Calculated properties

CsGdO2 in P63/mmc was studied in HSE06 (remark: other calculations of this phase find no net moment), where its magnetic moment equals 7.0 μB per formula unit.